First-principles data

Na17Fe5O16 [Cm, No. 8], gap: HSE06, wavelength: 234, period: 100, width: 30, height: 150 | r²SCAN+U with the gap of HSE06, with independent particles | refractive index n of the film at 234 nm 2.19 | film extinction coefficient at 234 nm 0.73